Calculated properties

1. PdKH$_2$ (Cmcm, #63): r2SCAN+rVV10, from the Fermi surface mean plasma energy ħω_p 2.94 eV
2. CrNbSc$_2$C$_3$ (Cmcm, #63): r2SCAN+rVV10, from the Fermi surface mean plasma energy ħω_p 2.52 eV